First-principles data

compound	symmetry	theory	E_f [eV/atom]
Cu2Li2SeTe	#187	PET-MAD-S 1.6 (machine-learned potential)	-0.60